| compound | space group | functional | remark | result |
|---|---|---|---|---|
| CaCu4As2 | P42/mnm | DFT (PBEsol) | - | cell volume V (Z = 2) 211.3 Å³; volume per atom 15.09 Å³ |
| intermetallic CuIn2 | Fm-3m | DFT-LDA | - | cell volume V (Z = 4) 234.5 Å³ |
| ScInN2 (scandium indium nitride) | R-3m | DFT (PBE) | - | cell volume V (hexagonal axes) 147.0 Å³; number of formula units Z 3; volume per atom 12.25 Å³ |
| intermetallic CoCu5 | P4/mmm | DFT (PBE) | - | cell volume V (6 atoms) 70.92 Å³ |
| AlHfTaO6 | P-31c | DFT (PBE) | - | cell volume V 197.3 Å³; number of formula units Z 2; volume per atom 10.96 Å³ |
| intermetallic CrCu2 | I4/mmm | DFT (PBEsol) | not the ground state; doubtful | cell volume V (Z = 2) 67.46 Å³ |
| AgSi2P3 | Cc | r2SCAN+rVV10 | - | cell volume V 461.0 Å³; number of atoms in the cell 24; volume per atom 19.21 Å³ |
| KTaN2 (potassium tantalum nitride) | R-3m | r2SCAN+rVV10 | - | cell volume V (hexagonal axes, Z = 3) 162.5 Å³; volume per atom 13.54 Å³ |
| Fe2Co3Ni3 | Pmmm | DFT-LDA | - | cell volume V 81.39 Å³; number of atoms in the cell 8 |
| C14 TaFe2 | - | r2SCAN meta-GGA | - | cell volume V 162.0 Å³; number of atoms in the cell 12; volume per atom 13.50 Å³ |
| PrYS3 (praseodymium yttrium sulfide) | R32 | r2SCAN meta-GGA | - | cell volume V (hexagonal axes) 814.2 Å³; number of formula units Z 6; volume per atom 27.14 Å³ |
| Tl2MnSnTe4 | I-42m | DFT (PBEsol) | - | cell volume V 482.0 Å³; number of atoms in the cell 16 |
| CeOHI | R-3m | HSE06+D3(BJ) | - | cell volume V (hexagonal axes) 413.6 Å³; number of formula units Z 6 |
| Sr2Bi2O2Se3 | C2/m | r2SCAN meta-GGA | - | cell volume V (Z = 2) 446.0 Å³ |
| intermetallic La5IrAg2 | Pbam | r2SCAN meta-GGA | - | cell volume V (Z = 2) 484.3 Å³ |
| Na2LiTl2Br5 (sodium lithium thallium bromide) | C2/m | PET-MAD-S 1.6 (machine-learned potential) | - | cell volume V 596.8 Å³; number of atoms in the cell 20; volume per atom 29.84 Å³ |
| Ba5O4 (barium oxide) | I4/m | DFT (PBEsol) | - | cell volume V (18 atoms) 421.4 Å³ |
| intermetallic MoRh5Pt2 | Pbam | r2SCAN meta-GGA | - | cell volume V (16 atoms) 228.3 Å³ |
| Pb2ZrSnO6 | P4/mmm | PET-MAD-S 1.6 (machine-learned potential) | - | cell volume V 139.7 Å³; number of atoms in the cell 10 |
| Pd6Sb2P | P-62m | PET-MAD-S 1.6 (machine-learned potential) | - | cell volume V 148.8 Å³; number of formula units Z 1 |
| In2Te (indium telluride) | P-3m1 | r2SCAN+rVV10 | - | cell volume V (Z = 2) 206.5 Å³ |
| Mg6IrRh2Cu3 | C2/m | rMS-RPBEl | - | cell volume V 364.2 Å³; number of formula units Z 2 |
| PbSc2SnO6 (lead scandium tin oxide) | R3 | r2SCAN meta-GGA | - | cell volume V (hexagonal axes, Z = 3) 394.2 Å³ |
| Zr2CP | P4/mmm | DFT (PBEsol) | - | cell volume V (4 atoms) 61.80 Å³; volume per atom 15.45 Å³ |